Computed values

Task: estimate the r2SCAN+rVV10 result for RbTe (P-62m, no. 189).
Answer: cell volume 559.6 Å³ and number of atoms in the cell 12